{"compound": "Ba6Pt2Au", "space_group": "P-31m", "method": "r2SCAN+rVV10", "formation energy [eV per atom]": -0.62}
{"compound": "Zr2Cu2Sn", "space_group": "P4/mbm", "method": "r²SCAN", "formation energy [eV per atom]": -0.38}
{"compound": "ordered BaSe0.75S0.25", "space_group": "Pmmm", "method": "r2SCAN+rVV10", "formation energy [eV per atom]": -2.40}
{"compound": "Mg6Tl3InGa6", "space_group": "C2", "method": "r²SCAN", "remark": "doubtful: it includes the strain energy of another functional's geometry", "formation energy [eV per atom]": -0.01}
{"compound": "Co2FeRuS5", "space_group": "I-4m2", "method": "r2SCAN+rVV10", "formation energy [eV per atom]": -0.49}
{"compound": "NbMoTi4Si2C8", "space_group": "Pm", "method": "mBEEF", "remark": "doubtful: it includes the strain energy of another functional's geometry", "formation energy [eV per atom]": -0.07}
{"compound": "AgIn(Te1−xSex)2 (x = 0.375)", "space_group": "I-42d", "system": "random substitutional alloy", "method": "r2SCAN+rVV10", "formation energy [eV per atom]": -0.38}
{"compound": "ZrGa3", "space_group": "I4/mmm", "method": "r²SCAN", "formation energy [eV per atom]": -0.51}